Simulation summary

| crystal | space group | system | theory | remark | result |
|---|---|---|---|---|---|
| trigonal BaTa₂O₆ | P-31m, no. 162 | neutral V_Ta, Ta-rich | DFT (r2SCAN) | - | unrelaxed formation energy 18.78 eV; change of net moment 1 μB |
| cubic Cs₂AgBiBr₆ | - | +1% biaxial strain in the (111) plane | TPSS | - | volume 38 Å³ per atom |
| tetragonal ZnSc₅Se₄ | I4/m, no. 87 | - | DFT (r2SCAN) | - | interband ε2 (0.5 eV) 38; interband ε2 (0.75 eV) 28; interband ε2 (1 eV) 27; interband ε2 (1.25 eV) 23; interband ε2 (1.5 eV) 15; interband ε2 (2 eV) 10 |
| cubic HfP₂O₆ | Pa-3, no. 205 | - | DFT (r2SCAN) | without LO-TO splitting | top optical phonon 1254 cm⁻¹ |
| Y2Au3Al | Fmmm | - | DFT (r2SCAN) | - | unscreened plasma energy of free electrons 4.58 eV; least unscreened plasma energy over polarisations 4.36 eV; lowest plasmon 12.55 eV; plasmonic quality −ε1/ε2 at 633 nm 0.53; sunlight absorbed by an opaque piece 37 %; daylight through a 10 nm film 40 % |
| rhombohedral Cs₃PS₃ | R3m, no. 160 | - | r2SCAN+D3(BJ) | - | mean electron mass 0.69 electron masses |
| Cs2BeO2 | I4/mmm | - | hybrid DFT (HSE06) | - | computed band gap 4.2 eV |
| orthorhombic Zn₂SnGeN₄ | Pmn2₁, no. 31 | - | r2SCAN+rVV10 | - | bulk modulus 173 GPa |
| Pm-3m CsCl(110) on Pbcn MgTe2O5(110) | - | - | r2SCAN+rVV10 | - | work of separation 0.338 J/m²; shortest distance across 2.58 Å; interface dipole -1.67 eV |
| rhombohedral Sc₂GeSe | R-3m, no. 166 | - | DFT (r2SCAN) | metallic, and in good metals electrons carry most of the heat | electronic thermal conductivity by Wiedemann Franz at 300 K 29 W/(m K); bulk over shear modulus 1.57; longitudinal sound speed 5.54 km/s; transverse sound speed 3.25 km/s; mean sound speed 3.60 km/s; Debye temperature 389 K; minimum lattice thermal conductivity 0.88 W/(m K) |
| monoclinic RbFeO₂ | Cc, no. 9 | - | r2SCAN+U | - | density 4.24 g/cm³; energy above competing phases -82 meV/atom |
| hexagonal La₃Ir₂PtSn₃ | P-62m, no. 189 | (10-10) surface plane, 19.4 Å film | HSE12s | - | computed band gap 0.0 eV |
| cubic Ti₇Al | Fm-3m, no. 225 | - | DFT (r2SCAN) | - | field gradient Vzz (Al) 0.02 ×10²¹ V/m² |
| 1L-MoTe₂ supported on scandium(10-10) | - | - | r2SCAN+rVV10 | - | unrelaxed work of separation 1.645 J/m²; spacing 2.191 Å; work function of the contact 3.701 eV; change of vacuum level on adding the sheet 0.632 eV |
| B2 VRu | Pm-3m, no. 221 | +4.5% uniaxial strain along [111] | optB88-vdW | - | density of states within about 0.2 eV of the Fermi level 1.800 states/eV per atom; mean Fermi velocity 2.835 10⁵ m/s; energy relative to the unstrained cell 19.12 meV/atom; uniaxial stress, positive in tension 9.338 GPa |
| monoclinic ZnH₄C₄O₄ | C2, no. 5 | - | DFT (r2SCAN) | - | electron mass (at 2° from a) 2.3 m_e; electron mass (at 2° from the normal to the ab plane) 4.2 m_e; electron mass (along b) 4.5 m_e |
| monoclinic C₂H₇BaO₈P | P2₁/c, no. 14 | - | r2SCAN+rVV10 | - | mean Bader charge (Ba) 1.71 e; mean Bader charge (H) 0.56 e; mean Bader charge (C) 0.84 e; mean Bader charge (P) 3.62 e; mean Bader charge (O) -1.37 e |
| orthorhombic LaAgAl₂ | Cmcm, no. 63 | - | DFT (r2SCAN) | - | electrons per atom (filled shells, Al 3p) 2.3; band centre from the Fermi level (filled shells, Al 3p) -2.21 eV |
| monoclinic Y₂Au₃Ga₂ | C2/m, no. 12 | - | DFT (r2SCAN) | - | volume 20 Å³ per atom |
| tetragonal ZrMo₂Al₄ | I4/mmm, no. 139 | - | DFT (r2SCAN) | - | absorption of a small sphere in water (400 to 700 nm) 17 μm²/μm³; absorption of a small sphere in water (700 to 1350 nm) 5.0 μm²/μm³ |
| monoclinic Y₆AsP₃Se₂ | C2/m, no. 12 | - | DFT (r2SCAN) | - | states at the Fermi level per eV per atom of its element (Y 4d) 0.46; states at the Fermi level per eV per atom of its element (As 4s) 0.002; states at the Fermi level per eV per atom of its element (As 4p) 0.082; states at the Fermi level per eV per atom of its element (P 3p) 0.065; states at the Fermi level per eV per atom of its element (Se 4p) 0.069 |
| monoclinic MnNi₄Sb | C2/m, no. 12 | - | DFT (r2SCAN) | - | largest spin moment within a sphere 3.55 μB |
| Na3Mg2IrO6 | C2/m | - | DFT (r2SCAN) | - | electron mass (along a) 1.6 m_e; electron mass (along b) 2.3 m_e |
| La2MoO6 | P21/c | - | DFT (r2SCAN) | - | distance to the next valence band 0.00 eV |